When Na₄LiPu₃O₁₂ (sodium lithium plutonium oxide) (#229) is calculated with r2SCAN, the hull distance is 106 meV atom⁻¹, the atomisation energy per atom is 4.84 eV per atom, the D_calc is 5.89 g/cm³ and the heat of formation with spin-orbit effects included is -2.434 eV per atom. When Ca₂Zn₄GaGe₃ (calcium zinc gallium germanide) (#115) is calculated with r2SCAN, the Ga quadrupolar coupling magnitude is 37.6 MHz and the highest Ga NQR frequency is 18.8 MHz. When LuO(IO₃) (#29) is calculated with r2SCAN+rVV10, the minimum iodine–oxygen bond distance d_min is 1.83 angstrom and the minimum lutetium–oxygen bond distance d_min is 2.17 angstrom. When the La-Cr-Al compound LaCrAl₅ (#123) is calculated with r2SCAN, the 5d-projected electron count per La site in the occupied bands is 2.9, the normalized first moment of the occupied La 5d projected density of states about EF is -2.42 eV, the 4f-projected electron count per La site in the occupied bands is 0.1, the normalized first moment of the occupied La 4f projected density of states about EF is -1.37 eV, the 3d-projected electron count per Cr site in the occupied bands is 5.2 and the normalized first moment of the occupied Cr 3d projected density of states about EF is -2.03 eV. We ran r2SCAN on the Ba-Pt-In compound BaPtIn₂ (#63) and found that its Drude plasma frequency is 3.8 eV, its square root of the mean-square Fermi velocity is 0.61 ×10⁶ m/s, its density of states at the Fermi level for both spins is 0.40 per eV per atom, its electron-phonon coupling parameter λep is 0.36, its λtr is 0.36 and its phonon energy at which the cumulative transport electron-phonon coupling reaches half its total is 8.9 meV. We ran PBEsol on the Ag-Co-Al compound Ag₄CoAl₅ (#123) and found that its magnetization M is 0.06 Bohr magnetons per atom. When YCuTe2 (Pnma) is calculated with r2SCAN+rVV10, the valence-band separation Ev1 − Ev2 is 0.00 eV. We ran r2SCAN on Sr2Cu5Ga4 (Fmmm) and found that its ε2^inter(0.5 eV) is 49, its ε2^inter(0.75 eV) is 32, its ε2^inter(1 eV) is 29, its ε2^inter(1.25 eV) is 38, its ε2^inter(1.5 eV) is 26 and its ε2^inter(2 eV) is 17. When Ga₄GeSb₂Se (#121) (at 300 K) is calculated with r2SCAN+rVV10, the a-axis phonon thermal conductivity κph is 10 W/m-K, the κph ∥ b is 10 W/m-K and the κL along c is 9.3 W/m-K. We ran PBE0 on the Zr_{La}–v_{La} pair in hexagonal La₂O₃ (remark: the host may rearrange around Zr_La–v_La(0)) and found that its transition level (0/2-) above Ev is 2.04 eV. We ran vdW-DF3-opt1 on the Cu-Ag-In compound Cu₃AgIn (#8) and found that its average DOS within approximately ±0.2 eV of the Fermi level is 0.284 states/eV per atom. We ran r2SCAN on Sc₂HfInC (scandium hafnium indium carbide) (#123) and found that its Vzz(Sc) is -9.80 ×10²¹ V/m², its EFG asymmetry parameter η at the Sc site is 0.15, its Sc quadrupolar coupling magnitude is 52.2 MHz, its highest Sc NQR frequency is 11.2 MHz, its Vzz(Hf) is -64.7 ×10²¹ V/m² and its EFG asymmetry parameter η at the Hf site is 0.00. We ran r2SCAN on the Sc-Ni-Ru-Zn compound ScNiRuZn (#47) and found that its bare conduction-electron plasma energy Ep is 4.51 eV, its lowest bare plasma energy over all polarisations is 3.95 eV, its energy of the lowest plasmon mode is 13.97 eV, its localized surface plasmon resonance quality factor −ε1/ε2 at 633 nm is 0.05, its fraction of incident sunlight absorbed by an opaque specimen is 44 % and its T_vis of a 10 nm film is 21 %. When RuAs₂(010) [Pnnm] with a NiSi(011) [Pnma] overlayer is calculated with r2SCAN+rVV10 (remark: this method failed a lab check: work of separation), the interfacial work of separation is 2.10 J m-2. When Mg4AuGa (I422) (on the lattice of Mg4CuGa) is calculated with PBEsol, the lowest zone-center optical phonon frequency (negative if imaginary) is 91.48 cm⁻¹. We ran r2SCAN on BaSr2CaO4 (P4/mmm) (remark: doubtful: the cell and its end members may not have kept one structure) and found that its formation energy referenced to the Pm3̄m phases of BaSr₃O₄ and BaCa₃O₄ is 15.55 meV atom⁻¹. When amorphous Zn58Sn24Mg18 oxide is calculated with r2SCAN+rVV10 (remark: a learned potential made the glass), the Cahill-Pohl minimum thermal conductivity at 300 K is 0.99 W/m-K, the high-temperature limit of the Cahill-Pohl minimum thermal conductivity is 1.1 W/m-K, the longitudinal sound velocity is 5.23 km/s and the shear wave velocity is 2.69 km/s. We ran r2SCAN and r2SCAN+rVV10 on ZnIn₃AsTe₄ (#1) (remark: signs depend on the cell's orientation) and found that its electronic contribution to the Pockels coefficient r53 is -4.19 pm/V, its electronic contribution to the Pockels coefficient r31 is -4.24 pm/V, its electronic contribution to the Pockels coefficient r62 is 3.85 pm/V, its electronic contribution to the Pockels coefficient r21 is 3.83 pm/V, its electronic contribution to the Pockels coefficient r63 is -3.02 pm/V and its electronic contribution to the Pockels coefficient r41 is -3.05 pm/V. When Ni₂ZnSi₂ (nickel zinc silicide) (#164) is calculated with r2SCAN, the theoretical bandgap energy is 0.00 eV. When C₁₉H₃₁ClN₂O (#1) is calculated with r2SCAN+rVV10, the 2p-projected electron count per N site in the occupied bands is 3.5, the VBM-referenced center of mass of the occupied N 2p partial DOS is -5.78 eV, the 3p-projected electron count per Cl site in the occupied bands is 5.7 and the VBM-referenced center of mass of the occupied Cl 3p partial DOS is -0.48 eV. We ran TPSS on Ti₂VSi₃ (titanium vanadium silicide) (#38) (+1.6% biaxial strain in the (100) plane, other dimensions held) and found that its average DOS within approximately ±0.2 eV of the Fermi level is 0.664 states/eV per atom. We ran rev-vdW-DF2 on a 2D sheet of NbSeTe (two layers, parallel, Se over a hollow) and found that its average DOS within approximately ±0.2 eV of the Fermi level is 0.999 states/eV per atom. We ran r2SCAN on Gd₂O₃ (gadolinium oxide) (#167) (at 300 K) and found that its upper cut-off frequency enclosing 50% of the integrated spectral thermal conductivity κ(ω) for 100 nm grains is 74 cm⁻¹ and its upper cut-off frequency enclosing 90% of the integrated spectral thermal conductivity κ(ω) for 100 nm grains is 169 cm⁻¹. When Mo3S2Se2Te2 (P3m1) is calculated with HSE06, the average DOS within approximately ±0.2 eV of the Fermi level is 0.259 states/eV per atom. When In3Al3N5Sb (Cm) is calculated with optB88-vdW, the average DOS within approximately ±0.4 eV of the Fermi level is 0.114 states/eV per atom. When Au₆ZnSb (gold zinc antimonide) (#12) is calculated with r2SCAN, the Vzz(Zn) is -7.04 ×10²¹ V/m², the EFG asymmetry parameter η at the Zn site is 0.21, the Zn quadrupolar coupling magnitude is 20.8 MHz, the highest Zn NQR frequency is 6.18 MHz, the Vzz(Sb) is -6.41 ×10²¹ V/m² and the EFG asymmetry parameter η at the Sb site is 0.35. We ran HSE06 + spin-orbit coupling on conduction electrons in PbSO₃ (#11) and found that its largest ratio of power factor to scattering time at 300 K is 11 ×10¹⁰ W/(m K² s), its largest ratio of power factor to scattering time at 600 K is 27 ×10¹⁰ W/(m K² s) and its largest ratio of power factor to scattering time at 900 K is 37 ×10¹⁰ W/(m K² s). When perovskite LaTiO₃ (#62) is calculated with r2SCAN+U, the band gap pressure coefficient is -23.9 meV/GPa, the theoretical dE_g/d ln V is 3.94 eV, the theoretical V(∂Eg^dir/∂V) is 3.17 eV, the d ln μ/d ln V of the magnetic moment μ is 0.43 and the bulk modulus B is 165 GPa. When the Zr-Zn compound Zr₁₃Zn₂ (#2) is calculated with r2SCAN, the 44 component of the elastic stiffness tensor in Voigt notation is 46.4 GPa, the 55 component of the elastic stiffness tensor in Voigt notation is 36.3 GPa, the 66 component of the elastic stiffness tensor in Voigt notation is 41.8 GPa, the 14 component of the elastic stiffness tensor in Voigt notation is 0.5 GPa, the 15 component of the elastic stiffness tensor in Voigt notation is -1.2 GPa and the 16 component of the elastic stiffness tensor in Voigt notation is 0.7 GPa. When C₁₉H₁₄N₂ (#2) is calculated with r2SCAN+rVV10 shifted to the HSE06 gap, the n (λ = 589 nm, E at 43° to b) is 1.60, the n (λ = 589 nm, E at 56° to c) is 2.00 and the real part of the refractive index at 589 nm with the electric field 26° off the a axis is 2.24. We ran r2SCAN on a (111)-oriented surface of LaB₆ (lanthanum boride) (#221) and found that its surface energy is 1.63 J m-2. When In₂H₂O₂SeS (#6) is calculated with r2SCAN, the highest zone-center phonon frequency of the computed cell is 3538 cm⁻¹ and the formation energy referenced to the P21/m phases of InHOSe and InHOS is 4.931 meV atom⁻¹.